Simulation summary

Task: estimate the r²SCAN result for D022 NbPd3 (I4/mmm) (at 300 K).
Answer: cubic forces at classical thermal displacements percent of harmonic 15, four phonon percent of heat carrying phonons scattering 16 and tunnelling percent of conductivity 1

Task: estimate the r²SCAN result for ordered ScGa2.5Al0.5 (Pbam).
Answer: interband ε2 (0.5 eV) 29, interband ε2 (0.75 eV) 13, interband ε2 (1 eV) 15, interband ε2 (1.25 eV) 21, interband ε2 (1.5 eV) 38 and interband ε2 (2 eV) 42

Q: What does r²SCAN give for Sc5ZnGa4 (P4/mmm)?
A: The unscreened plasma energy of free electrons is 3.28 eV, the least unscreened plasma energy over polarisations is 2.42 eV, the lowest plasmon is 14.17 eV, the plasmonic quality −ε1/ε2 at 633 nm is 0.05, the sunlight absorbed by an opaque piece is 43 % and the daylight through a 10 nm film is 19 %.

Task: estimate the r2SCAN + SOC result for Mg1 O6 Pd2 Pt1 (Cmmm) (remark: The undoped crystal's own electrons and holes change the coefficient by 10 μV/K or more up to 10²⁰ per cm³ at 300 K, up to 10²⁰ at 600 K and up to 10²¹ at 900 K, and the second set's often at heavier doping and lower temperature too. Those values hang on the gap, and on giving electrons and holes the same relaxation time. r2SCAN usually makes a gap too narrow. HSE06 gives these bands a gap of 0.32 eV).
Answer: undoped Seebeck coefficient (300 K) 104 μV/K, undoped Seebeck coefficient (600 K) 98 μV/K and undoped Seebeck coefficient (900 K) 82 μV/K